[DFT (r2SCAN)] SrAu4Ge3 (P4/mmm): spectral reflectance R(λ) at 450 nm = 53 %, spectral reflectance R(λ) at 550 nm = 55 %, spectral reflectance R(λ) at 633 nm = 54 %, spectral reflectance R(λ) at 650 nm = 55 %
[PBEsol+DMFT] D019 Fe3Ge, -3.6% biaxial strain in the (0001) plane, other dimensions held: max. long-lived d moment (PM state) = 1.083 μ_B, largest equal-time local magnetic moment of any d shell = 1.988 μ_B, m*/m_band = 2.756
[DFT (r2SCAN)] Ge1 Mn1 Pd5 (P4/mmm): fractional change in magnetic moment per fractional change in volume = 0.24, bulk modulus (K) = 157 GPa
[DFT (r2SCAN)] RhPO4 (Imma): wavenumber of the most intense infrared band = 1171 cm-1, IIR of the strongest band = 1313 km/mol, sum of infrared (IR) band intensities = 4959 km/mol, ωLO,max = 1259 cm-1
[DFT (r2SCAN)] Ag2 Al1 Zr1 (Fm-3m): wavelength of the dip in reflectivity = 420 nm, reflectance at the dip minimum = 39 %
[DFT (PBEsol)] Nb2 Si2 W1 (P4/mbm): density of states within about 0.2 eV of the Fermi energy = 0.560 states/eV per atom, G_Hill = 132.0 GPa, isotropic Young's modulus in the Voigt–Reuss–Hill (VRH) scheme = 331.8 GPa, stiffness matrix element C11 = 412.5 GPa, stiffness matrix element C12 = 153.7 GPa, stiffness matrix element C13 = 154.7 GPa
[DFT (r2SCAN)] PbAc2MgO6 (P21/c): average volume per atom = 14.3 Å^3/atom
[DFT (r2SCAN)] Ga3 Mn1 Ni4 (10-11) surface (R-3m), top layer a half-occupied layer of Ni, then Ga, Ni, Ga, Ni and Ga: work function = 4.49 eV
[DFT (PBEsol)] Al1 Au1 Sn1 (P4_2/mmc), 1 + 1 superlattice: average volume per atom = 21.5 Å^3/atom
[GW (G0W0@r2SCAN)] CdI2-type VI2 (P-3m1): calculated minimum direct energy gap = 3.25 eV, calculated band gap including spin-orbit coupling = 3.14 eV, quasiparticle residue at the top of the valence band = 0.69, quasiparticle residue at the bottom of the conduction band = 0.70
[DFT (r2SCAN)] Cu4 Ni1 S7 Si2 (P1), at 600 K: phonon thermal conductivity (κph) = 2.4 W m-1 K-1, lattice thermal conductivity κl in the absence of isotopic disorder = 2.4 W m-1 K-1, lattice thermal conductivity including grain-boundary scattering (100 nm grains) = 1.4 W m-1 K-1, lattice contribution to the thermal diffusivity = 1.1 mm²/s, volumetric heat capacity at constant volume = 2.30 MJ/(m³ K), heat-capacity-weighted relative anharmonic linewidth (% of phonon frequency) = 6.0
[HSE06 with spin–orbit coupling] ZnS0.3125Se0.6875/Hg0.3125Mg0.6875S on GaAs(001): barrier height for electrons going from ZnS0.3125Se0.6875 to Hg0.3125Mg0.6875S = -0.546 eV, barrier height for holes going from ZnS0.3125Se0.6875 to Hg0.3125Mg0.6875S = 0.686 eV, calculated bandgap of ZnS0.3125Se0.6875 = 2.455 eV, calculated bandgap of Hg0.3125Mg0.6875S = 2.594 eV
[r2SCAN+rVV10] As2 Ba1 Mg2 (Fddd): Bader volume averaged over Ba sites = 30.1 Å3, Bader volume averaged over Mg sites = 6.9 Å3, Bader volume averaged over As sites = 45.9 Å3
[DFT (r2SCAN)] MoFe2ZnN (P4/mmm): max. atomic-sphere spin moment ms = 2.34 μ_B, energy of the lowest competing magnetic order relative to the lowest altermagnetic order = -52 meV per magnetic atom
[DFT (r2SCAN)] O3 P1 Rb1 (Pnma): mass density = 3.09 g/cm³
[DFT (r2SCAN)] Ge4 La2 Pt3 Zr1 (P-4m2): N_5d(EF) of La in states/(eV·La atom) = 0.42, N_4f(EF) of La in states/(eV·La atom) = 0.077, N_4d(EF) of Zr in states/(eV·Zr atom) = 0.86, N_5d(EF) of Pt in states/(eV·Pt atom) = 0.24, N_4s(EF) of Ge in states/(eV·Ge atom) = 0.035, N_4p(EF) of Ge in states/(eV·Ge atom) = 0.26
[DFT (r2SCAN)] Bi1 In1 Pt5 (P4/mmm): average volume per atom = 18.2 Å^3/atom
[DFT (r2SCAN)] In1 Mg1 Y1 (P6_3/mmc): N_4d(EF) of Y in states/(eV·Y atom) = 0.35, N_5s(EF) of In in states/(eV·In atom) = 0.003, N_5p(EF) of In in states/(eV·In atom) = 0.13
[DFT (r2SCAN)] Cu1 Ga1 Sr2 (P2_1/m): Bader volume averaged over Sr sites = 23.9 Å3, Bader volume averaged over Cu sites = 31.8 Å3, Bader volume averaged over Ga sites = 38.8 Å3
[TASK] C2H6N10O2 (P-1), -1% biaxial strain in the (001) plane: calculated smallest valence-to-conduction band gap at the same k-point = 4.084 eV
[DFT (r2SCAN)] Cs(H2SeO3)(HSeO3) (P1): conduction-band density-of-states effective mass = 2.6 m0, effective DOS Nc (T = 300 K) = 1.1e+20 cm⁻³, energy difference between the first and second conduction bands = 0.14 eV, hole effective mass mh* = 3.4 m0, mdh* = 3.7 m0, effective DOS Nv (T = 300 K) = 1.8e+20 cm⁻³
[r2SCAN with spin–orbit coupling] Ge1 Mn3 Rh4 (I4/mmm): magnetic hardness parameter κ = 0.42, BH_max limit = 366 kJ/m³, spin part of the magnetisation = 1.41 T
[DFT (r2SCAN)] AlN (P63mc), Ca migration by the vacancy mechanism, wurtzite, on Al's site, paired with a vacancy of Al, charge -4 (remark: The guest and the vacancy have formal charges of one sign, so they may repel, and be kept together only by the definition): migration barrier in the (0 0 1) plane = 2.62 eV, energy of the highest saddle point for an impurity jump = 0.56 eV, upper bound to the energy barrier for migration in three dimensions = 3.16 eV
[DFT (r2SCAN)] Cs1 Mn2 P2 (I4/mmm): elastic shear modulus = 23.3 GPa, Young's modulus = 55.8 GPa, Poisson's ratio (μ) = 0.20, mass density = 4.16 g/cm³, bulk modulus (K) = 30.2 GPa, universal anisotropy index (5G_V/GR + KV/KR − 6) = 0.62
[r2SCAN+U shifted to the HSE06 gap] Cl6 Li2 Mn1 Sn1 (R3): static index of refraction (electronic only) = 1.92, optical permittivity ε_opt = 3.70, n(589 nm) = 1.98, optical birefringence (λ → ∞) = 0.012, Δn at 589 nm = 0.011, Abbe number Vd = 21
[r2SCAN+rVV10] RhSiSe (Pbca): formation enthalpy = -0.68 eV per atom
[r2SCAN+rVV10] Ba2 Mg1 Se3 (Pnma): calculated electronic band gap = 2.38 eV
[r2SCAN+U shifted to the HSE06 gap] Mn1 O6 W1 Zn1 (P4_2nm): calculated energy difference ΔE (absorption onset minus band gap) = 0.28 eV, lowest photon energy with direct absorption coefficient α_dir ≥ 10 μm⁻¹ = 3.30 eV, α_dir(589 nm) = 0.00 per μm, theoretical maximum power conversion efficiency of a 0.5 μm thick solar cell from direct absorption = 6.9 %
[hybrid DFT (HSE06)] Ag1 B1 Se2 (Pna2_1): calculated minimum direct energy gap = 2.74 eV, calculated band gap including spin-orbit coupling = 2.70 eV
[DFT (r2SCAN)] Ir1 Sb2 Sc6 (10-10) surface (P-62m), top layer Sc, then Sb: direction-averaged surface stress (tensile positive) = -0.2 N/m
[r2SCAN+rVV10 with HSE06 band edges] As2 Ge1 K2 (Ibam), Ge antisite on the As site (Ge_As), in the growth that favours it most: midgap formation energy = 0.66 eV
[AM05] Al1 Li1 S2 (R-3m): lowest q = 0 optical phonon frequency ν_opt (minus sign if imaginary) = -151.7 cm-1, mean high-frequency relative permittivity = 4.989, directionally averaged long-wavelength refractive index = 2.234, optical anisotropy Δn (ne − no) = -0.330